DFT results

With r²SCAN with spin–orbit coupling, we obtain for valence-band holes in Cs2PbCl6 (Fm-3m) a Seebeck coefficient α for a doping density of 1e+18/cm³ at 600 K of 802 μV K⁻¹, a Seebeck coefficient α for a doping density of 1e+19/cm³ at 600 K of 604 μV K⁻¹, a Seebeck coefficient α for a doping density of 1e+20/cm³ at 600 K of 406 μV K⁻¹ and a Seebeck coefficient α for a doping density of 1e+21/cm³ at 600 K of 210 μV K⁻¹. Calculations on conduction electrons in Sr2ZrGeO6 (Fm-3m) with HSE06 with spin–orbit coupling yield a Seebeck coefficient α for a doping density of 1e+18/cm³ at 600 K of -685 μV K⁻¹, a Seebeck coefficient α for a doping density of 1e+19/cm³ at 600 K of -487 μV K⁻¹, a Seebeck coefficient α for a doping density of 1e+20/cm³ at 600 K of -294 μV K⁻¹ and a Seebeck coefficient α for a doping density of 1e+21/cm³ at 600 K of -128 μV K⁻¹.